| Crystal | Space group | System | Method | Remark | Result |
|---|---|---|---|---|---|
| Cr2Ti4O11 | P-1 | - | HSE06 | - | sizes of the largest moments within atomic spheres (Cr) 2.40 μB |
| Pd-Ni compound PdNi7 | P4/mmm, #123 | point defect Pt_Ni (site 3 of 4), doped with 14.3% platinum | LDA | - | density of states within about 0.4 eV of the Fermi level 1.528 states/eV per atom; spin polarisation near the Fermi level -54.26 %; net spin moment of the cell 4.378 μB; largest spin moment on one atom 0.730 μB |
| Sc-Mg compound ScMg3 | Fm-3m, #225 | - | r²SCAN | - | volume 22.4 Å³/atom |
| Rb5Pu3O12 (rubidium plutonium oxide) | P-62m, #189 | - | r²SCAN | - | site moments (Pu) 1.63 μB |
| C15H18N4O3 | P21, #4 | - | r2SCAN+SOC | - | valence spin splitting 0.00 meV; conduction spin splitting 0.00 meV |
| Pd-Pt-Au compound Pd2PtAu2 | R-3m, #166 | - | r²SCAN | - | log moment slope with log volume 3.47; hydrostatic bulk modulus 182 GPa |
| MnRh4Ir | Cmmm | - | r²SCAN | - | elastic constant (C11) 391 GPa; elastic constant (C12) 172 GPa; elastic constant (C13) 195 GPa; elastic constant (C22) 397 GPa; elastic constant (C23) 177 GPa; elastic constant (C33) 385 GPa |
| FrTlF3 | Fm-3m | - | r²SCAN | - | energy above hull 0.0 meV/atom; density 7.20 g/cm³; formation energy with spin-orbit coupling -2.389 eV/atom |
| Ti-Cr-Mn compound TiCr2Mn3 | P4/mmm, #123 | - | r²SCAN | - | quadrupole coupling size (Cr) 3.28 MHz; highest NQR line (Cr) 1.64 MHz |
| antiperovskite Mg3BiN | - | electron self-trapping | r²SCAN | no self-trapped carrier was found | trapping energy 0.00 eV |
| Sr5MgIn4 | - | (110) film, about 9 Å thick | HSE06 | - | work function 3.17 eV |
| Ti-Rh-Bi compound TiRhBi3 | Cmmm, #65 | - | r2SCAN+rVV10 | - | formation energy -0.22 eV/atom |
| MgMo2O5 (magnesium molybdenum oxide) | Cmcm, #63 | (100) facet, outermost layer a half layer of MgMo2O5, subsurface MgMo2O5, from the bulk band edges | r2SCAN+U | - | surface ionization energy 4.63 eV |
| PbSb2(PO4)2(P2O7)2 | R-3, #148 | - | r2SCAN+rVV10 | - | net magnetic moment 0.00 μB/atom |
| Cs-Ag-Bi compound Cs5AgBi2 | R-3m, #166 | - | r2SCAN+rVV10 | - | volume 46.7 Å³/atom |
| Cu2HgSiTe2S2 | C2, #5 | - | r2SCAN+rVV10 | - | formation energy -0.28 eV/atom |
| Mo2TeSe3 | P-6m2, #187 | at 300 kelvin | r2SCAN+rVV10 | - | median free path (heat carriers) 110 nm; median speed (heat carriers) 2.7 km/s; median lifetime (heat carriers) 30 ps |
| Zr-Cu-Al compound Zr8CuAl2 | P4/mmm, #123 | - | r²SCAN | - | volume 21.1 Å³/atom |
| Na3Sc3SnSe8 (sodium scandium tin selenide) | R-3m, #166 | - | r2SCAN+rVV10 | - | mean Bader charge (Na) 0.86 e; mean Bader charge (Sc) 1.82 e; mean Bader charge (Sn) 1.39 e; mean Bader charge (Se) -1.18 e |
| rubidium uranyl nitrate | R-3c, #167 | - | r²SCAN | - | elastic constant (C11) 15.2 GPa; elastic constant (C12) 12.6 GPa; elastic constant (C13) 8.1 GPa; elastic constant (C33) 32.2 GPa; elastic constant (C44) 4.6 GPa; elastic constant (C14) -1.0 GPa |
| K3Al2Sb3 (potassium aluminum antimonide) | Cmcm, #63 | - | r2SCAN+rVV10 | - | formation energy -0.52 eV/atom |
| Sr on amorphous Al2O3 | - | - | r²SCAN | a learned potential made the glass; this method failed a lab check: effective work function on HfO₂ | effective work function 3.336 eV |
| Mn-Fe-Rh compound Mn3FeRh4 | Pmmm, #47 | - | r²SCAN | - | formation energy -0.39 eV/atom |
| Ba2IrO4 | I4/mmm | - | PBEsol | - | formation energy -2.00 eV/atom |